{"compound": "Y40O60 glass", "system": "V_Y defect", "method": "HSE06 hybrid DFT", "remark": "this method failed its lab check; a learned potential made the glass", "std. dev. of the -1/-2 charge transition level (above VBM, over sites) [eV]": 0.35, "std. dev. of the -2/-3 charge transition level (above VBM, over sites) [eV]": 0.28, "std. dev. of the -1/-3 charge transition level (above VBM, over sites) [eV]": 0.29}